r2SCAN+U run on Ba4Y2Fe2O11 (space group Pmc21), (110) surface, ending in O over 2 O, from the bulk band edges finished: surface electron affinity = 3.98 eV
r²SCAN run on CdLiPSe₄ (space group No. 82), (100) surface, 6.2 Å slab finished: surface electron affinity = 3.81 eV
WC run on Hg₂SeTe (space group No. 122), (110) surface, 4.5 Å slab finished: surface electron affinity = 3.75 eV
HISS run on Cu₂O₃ (space group No. 43), (010) surface, 14.9 Å slab finished: surface electron affinity = 6.55 eV
rVV10 run on GaAlS3 (space group Cmc21), sheet, 2 layers finished: surface electron affinity = 4.14 eV
HSE06 run on ZnCdGe₂As₄ (space group No. 82), (110) surface, outermost layer As, subsurface ZnGe, from the bulk band edges finished: surface electron affinity = 4.55 eV
HSE06 run on InLa₃S₆ (space group No. 18), (010) surface, outermost layer half a plane of In, subsurface S, from the bulk band edges finished: surface electron affinity = 4.79 eV
r²SCAN run on GaLa₂N₃ (space group No. 15), (010) surface, outermost layer half a plane of Ga₄N₂, subsurface La₂N₃, from the bulk band edges finished: surface electron affinity = 1.89 eV